Simulation summary

compound & symmetry & system & method & result \\
\hline
orthorhombic Br$_{5}$ClPd$_{2}$ & Amm2 & - & HSE06 & calculated band gap E$_{g}$ 0.00 eV \\
B33 HfNi & Cmcm & - & PBEsol+SOC & electrical resistivity at 300 K 31.0 μΩ-cm \\
orthorhombic Au$_{2}$Ba$_{6}$P & Pnnm & - & r2SCAN & formation energy from the elements -0.68 eV per atom \\
SrGaGeH & P3m1 & (10-10) surface, ending in Sr over Ge, from the bulk band edges & r2SCAN & CBM depth below vacuum 1.31 eV \\
orthorhombic LaNiOs & Imma & - & r2SCAN & plasma energy 3.98 eV; root-mean-square Fermi velocity 4.08 ×10⁵ m/s; electrical resistivity times electron MFP 13.5 ×10⁻¹⁶ Ω m²; ħω_p,min 2.97 eV; largest principal plasma frequency 5.45 eV; resistivity scaling figure of merit ρλ for the best axis 7.79 ×10⁻¹⁶ Ω m² \\
monoclinic Ag$_{2}$NaRb$_{3}$Sb$_{2}$ & Pm & 121Sb nuclear gamma resonance (NGR) spectrum & r2SCAN+rVV10 & average isomer shift relative to InSb 0.97 mm/s \\
tetragonal SbScTi & I4/mmm & - & r2SCAN & density of states at the Fermi level with spin-orbit coupling 0.67 per eV per atom \\
CuAl & Cm & - & r2SCAN & elastic stiffness C44 59.3 GPa; elastic stiffness C55 61.7 GPa; elastic stiffness C66 41.3 GPa; elastic stiffness C15 2.2 GPa; elastic stiffness C25 -13.2 GPa; elastic stiffness C35 -3.9 GPa \\